Calculated properties

compound; symmetry; system; method; remark; result
chalcopyrite zinc silicon nitride; -; (1 0 1) face, terminated by a half-occupied layer of N, with Zn beneath; r2SCAN; -; Δz of surface N (positive away from the slab center) -0.03 Å
La₃NiGaS₇; P6₃, #173; 300 K; r2SCAN; -; "lattice thermal conductivity along the a axis within a single 100 nm grain 1.0 W m⁻¹ K⁻¹; lattice thermal conductivity along the b axis within a single 100 nm grain 1.0 W m⁻¹ K⁻¹; lattice contribution to the thermal conductivity along c within one grain of size 100 nm 1.7 W m⁻¹ K⁻¹"
Y6Zn2Sb; Immm; -; r2SCAN; -; (ρλ)_max (worst transport axis) 68.6 ×10⁻¹⁶ Ω m²
MoFeNi₁₄; P4/mmm, #123; -; r2SCAN with spin–orbit coupling; -; μ₀M_spin 0.73 T
V₃W₃Si₂; R32, #155; -; r2SCAN; -; "lightness (L*) 81; CIE 1976 a* coordinate 0.00; yellowness (b*) 1; C*ab 1"
Pd₈SbTe₂; C2/m, #12; -; r2SCAN; -; "Te 5s electron count per atom (filled states) 1.7; Te 5s-band center vs. EF (occupied states) -12.76 eV; Te 5p electron count per atom (filled states) 4.0; Te 5p-band center vs. EF (occupied states) -5.07 eV"
TlMnMoO6; P312; -; r2SCAN+U; -; magnetization M 0.36 Bohr magnetons per atom
α-bismuth monobromide; C2/m, #12; -; r2SCAN+rVV10 and r2SCAN; -; mean polar LO phonon energy 13 meV
NbVCrCo; I4/mmm; -; r2SCAN+rVV10; doubtful; V/N 13.4 Å³ per atom
Ti₃Mn₂Ru; P4/mmm, #123; -; r2SCAN; -; "absolute value of the nuclear quadrupole coupling constant of ruthenium 5.46 MHz; highest zero-field quadrupole resonance frequency of the Ru nuclei 1.64 MHz"
Cs₄Pm₃TbSe₈; R3̄m, #166; -; r2SCAN+rVV10; -; "in-plane (ab) electron effective mass 0.46 m0; electron effective mass me* along the c direction 0.61 m0"
CsRbMnCl₄; P2₁/m, #11; -; HSE06; -; calculated band-gap energy 5.29 eV